[r2SCAN] Cs2 H2 O14 P4 Si1(001) surface [P1̄], Cs termination above O and O, from the bulk band edges: surface electron affinity (EA) = 0.27 eV
[r2SCAN] SrSnGeO5 [C2/c], (130) surface, ending in 2 O over O, from the bulk band edges: surface electron affinity (EA) = 4.16 eV
[HSE06] CuInSeS [I212121], (011) surface, ending in Cu over S, from the bulk band edges: surface electron affinity (EA) = 4.79 eV
[HSE06] Lu1 O9 Ru3(010) surface [P2₁/m], LuO₂.₅ (out of LuO₃) termination above 2 O, from the bulk band edges: surface electron affinity (EA) = 4.57 eV
[r2SCAN+rVV10] ordered InAs₀.₇₅P₀.₂₅(001) surface [Pmm2], In termination above AsP, from the bulk band edges: surface electron affinity (EA) = 4.20 eV
[HSE06] Al7 S10(101̄0) surface [R32], S (out of Al₃S) termination above half a plane of S, Al (out of AlS), AlS₂, S, S (out of AlS), half a plane of S, 3 Al (out of Al₃S) and S, from the bulk band edges: surface electron affinity (EA) = 3.42 eV
[HSE06] S3 Si1 Sr1(111̄) surface [C2/m], S termination above S and SiS, from the bulk band edges: surface electron affinity (EA) = 3.05 eV
[r2SCAN] Ga4AlN2P3, (11-20) film, about 7 Å thick (on the ordered crystal's own axes), with As for the outermost P: electron affinity (EA) = 4.07 eV